{"formula": "triclinic AlInSeTe3Zn", "sg": "P1, No. 1", "xc": "optB88-vdW", "volume of the conventional unit cell [Å³]": 219.8, "number of formula units Z": 1}
{"formula": "Hf2Pt2Se7Te", "sg": "P3m1", "xc": "vdW-DF3-opt1", "volume of the conventional unit cell (12 atoms) [Å³]": 278.8, "volume per atom [Å³]": 23.23}
{"formula": "tetragonal MnRu2Ta", "sg": "P4/mmm, No. 123", "xc": "PBEsol", "volume of the conventional unit cell [Å³]": 57.09, "number of formula units Z": 1}
{"formula": "rhombohedral lithium hydrogen fluoride (LiHF2)", "sg": "R-3m, No. 166", "xc": "SCAN+rVV10", "volume of the conventional unit cell (hexagonal axes) [Å³]": 96.02, "number of formula units Z": 3, "volume per atom [Å³]": 8.002}
{"formula": "tetragonal AgAuSc", "sg": "P4/mmm, No. 123", "xc": "TM", "volume of the conventional unit cell (6 atoms) [Å³]": 108.6}
{"formula": "Mg2HgZnSe4", "sg": "P-4m2", "xc": "WC", "volume of the conventional unit cell (8 atoms) [Å³]": 206.8}
{"formula": "orthorhombic Hg2PbS5Zn2", "sg": "Imm2, No. 44", "xc": "r2SCAN", "volume of the conventional unit cell [Å³]": 487.8, "number of atoms in the cell": 20}
{"formula": "tetragonal Ga3La5", "sg": "I4/mcm, No. 140", "xc": "r2SCAN", "volume of the conventional unit cell (Z = 4) [Å³]": 957.1, "volume per atom [Å³]": 29.91}